We ran WC on CaAl2C2 (P2/m, #10) and found that its unit cell volume is 72.89 Å³ and its number of atoms in the cell is 5.
We ran rigid-ion Morse (force field) on tetragonal ZrO2 (remark: doubtful) and found that its unit cell volume (Z = 2) is 66.04 Å³ and its volume per atom is 11.01 Å³.